We ran HSE06 hybrid DFT on Sr2Ca2Bi2O [I4/mmm] and found that its computed minimum direct band gap is 1.46 eV. We ran r²SCAN+U shifted to the HSE06 gap on SrCoPuO6 [P-31c, No. 163] and found that its refractive index extrapolated to infinite wavelength is 2.27, its electronic dielectric constant is 5.13, its refractive index n (λ = 589 nm) is 2.42, its long-wavelength Δn is 0.246, its refractive-index anisotropy at 589 nm is 0.303 and its threshold energy for direct absorption of 1 per micrometer is 2.70 eV. When SnNbPt2Se8 [P2/m, No. 10] is calculated with DFT-LDA (remark: doubtful: it includes the strain energy of another functional's geometry), the E_form is -0.40 eV/atom. We ran HSE06 + SOC on holes in CdAlAsSe [R3m, No. 160] and found that its highest power factor normalised by the relaxation time at 300 K is 6.7 ×10¹⁰ W/(m K² s), its highest power factor normalised by the relaxation time at 600 K is 23 ×10¹⁰ W/(m K² s) and its highest power factor normalised by the relaxation time at 900 K is 47 ×10¹⁰ W/(m K² s). When Sr2RhPd3Sn4 [P-4m2, No. 115] is calculated with r2SCAN meta-GGA, the Bader partial charge averaged over Sr sites is 1.43 e, the Bader partial charge averaged over Rh sites is -0.80 e, the Bader partial charge averaged over Pd sites is -0.91 e and the Bader partial charge averaged over Sn sites is 0.17 e. We ran r2SCAN meta-GGA on Ti6BiN [R-3m, No. 166] and found that its colour parameter L* is 82, its a* is -3, its colour coordinate b* is 4 and its CIE 1976 a,b chroma is 5. When SnHg3S4 [P-43m, No. 215] (+2% (001) biaxial strain, out-of-plane dimension fixed) is calculated with HSE06 hybrid DFT (remark: doubtful), the electron band mass is 0.64 m_e. We ran r2SCAN meta-GGA on Fe2C2N3H3F5 [C2/c, No. 15] and found that its C46 is 4.9 GPa. We ran N12 on ordered Ta0.25Nb0.75Ni [I4mm, No. 107] and found that its DOS within ~0.4 eV of E_F is 0.703 states/eV per atom. When CaNi2Pt [R-3m, No. 166] is calculated with r2SCAN meta-GGA, the magnetic moment per atom is 0.25 μ_B/atom. When Ca2Rh3PtSb4 [P-4m2, No. 115] is calculated with r2SCAN meta-GGA, the computed band gap is 0.00 eV. We ran PBEsol, on the structure from r²SCANh on Sr3Al2As4 [C2/c, No. 15] and found that its clamped-ion dielectric permittivity within GGA-PBEsol is 9.50.